{"compound": "Na₂AgAsS₄", "space_group": "I4̄, no. 82", "method": "LDA", "unit-cell volume [Å³]": 344.7, "number of formula units Z": 2}
{"compound": "Pb₄Hf₂ZrNbO₁₂", "space_group": "I4/mmm, no. 139", "method": "PBE", "conventional cell volume (40 atoms) [Å³]": 569.9}
{"compound": "HfTiAu₂", "space_group": "P4mm, no. 99", "method": "PBEsol", "unit cell volume [Å³]": 70.57, "number of atoms in the cell": 4}
{"compound": "CaRhSn2", "space_group": "Cmcm", "method": "r2SCAN", "cell volume V (16 atoms) [Å³]": 355.7, "volume per atom [Å³]": 22.23}
{"compound": "La₇Cu₁₆ZrO₃₂", "space_group": "P1, no. 1", "method": "r2SCANh", "unit-cell volume (56 atoms) [Å³]": 654.6}
{"compound": "Cs₂SeBr₆", "space_group": "Fm3̄m, no. 225", "method": "PET-OMat-S (machine-learned potential)", "unit cell volume [Å³]": 1391, "number of formula units Z": 4}
{"compound": "Lu₃Co₂Zn", "space_group": "P4/mmm, no. 123", "method": "HSE06", "remark": "doubtful", "unit-cell volume [Å³]": 119.8, "number of formula units Z": 1}
{"compound": "AgGe₂P₃", "space_group": "Cc, no. 9", "method": "r2SCAN+rVV10", "unit-cell volume [Å³]": 496.1, "number of atoms in the cell": 24, "volume per atom [Å³]": 20.67}